First-principles data

According to r2SCAN, intermetallic Co3In2 (R-3m, #166) (remark: the magnetic order is undecided) has a largest atomic moment of 1.67 μB, a magnetisation of 0.69 T, a size of the spin polarisation at Fermi level of 58 % and a lead of parallel spins over the best other order of 3 meV per magnetic atom. As measured, PbSe (Fm-3m) has a C44 of 16.42 GPa (rock salt, 195.8 K). At the r²SCAN+D3 level, B1 PbSe shows an elastic constant C33 of 137 GPa, an elastic constant C44 of 18.2 GPa and an elastic constant C66 of 18.2 GPa. At the r2SCAN level, neutral Y(Al) in yttrium platinum aluminum silicide Y3PtAl3Si2 (P-62m, #189) (27-atom host supercell) shows a mean outward shift of the defect site's first shell of neighbours of 0.067 Å and a largest shift of a host atom of 0.138 Å. At the r²SCAN+rVV10 level, the potassium americium bromide KAmBr3 (Cmcm, #63) shows a magnetisation of 0.48 T. At the r²SCAN+U+rVV10 level, the silver vanadium chloride Ag3VCl7 (Cm, #8) shows a mean electron mass of 4.60 electron masses. At the TASK level, the gallium indium nitride GaIn2N3 (Imm2, #44) shows an onset of strong absorption (10 per μm) of 2.603 eV, a reflectance at 589 nm of 18.24 %, a refractive index at 589 nm of 2.430, an extinction coefficient at 589 nm of 0.352, a refractive index at 193 nm of 2.347 and an extinction coefficient at 193 nm of 0.924. At the r2SCAN level, the rubidium lead palladium fluoride RbPbPdF6 (Imma, #74) shows a field gradient Vzz (Rb) of -2.51 ×10²¹ V/m², a field gradient's asymmetry (Rb) of 0.97, a quadrupole coupling size (Rb) of 8.09 MHz, a highest NQR line (Rb) of 4.64 MHz, a field gradient Vzz (Pb) of -23.2 ×10²¹ V/m² and a field gradient's asymmetry (Pb) of 0.15. At the MACE-MPA-0 (machine-learned potential) level, the copper hafnium zirconium telluride Cu4HfZrTe6 (Cm, #8) shows a volume of 26 Å³ per atom.